ordered Ga0.75Al0.25P0.625Sb0.375 (R3m, No. 160), under biaxial strain of +0.8% in the (11-20) plane by DFT (r2SCAN) → out-of-plane strain ε⊥ for the (11-20) orientation -0.454 %